Computed values

Crystal; Space group; Theory; Vibrational Helmholtz free energy at 50 K [meV/atom]; Vibrational Helmholtz free energy at 100 K [meV/atom]; Vibrational Helmholtz free energy at 200 K [meV/atom]; Vibrational Helmholtz free energy at 298 K [meV/atom]; Vibrational Helmholtz free energy at 600 K [meV/atom]; Vibrational Helmholtz free energy at 1000 K [meV/atom]
InCrTeO6; P-31c; r²SCAN+U; 76; 75; 68; 54; -21; -174
PbFCl-type ZrOS; -; r2SCAN meta-GGA; 58; 57; 49; 32; -56; -230